{"formula": "tetragonal Li2AcV2O6", "sg": "P4/mmm, tetragonal", "xc": "r²SCAN", "volume of the unit cell [Å³]": 120.0, "number of atoms in the cell": 11}
{"formula": "L10 CoPt", "sg": "P4/mmm", "xc": "OFR2", "volume of the conventional unit cell (Z = 1) [Å³]": 26.05}